Computed values

Formula; Theory; Curie-Weiss temperature by linear response [K]; Mean-field Curie temperature by linear response [K]; Spin-wave stiffness by linear response [meV Å²]
alpha-lithium ferrite; r2SCAN linear response; -1312; 1276; 1191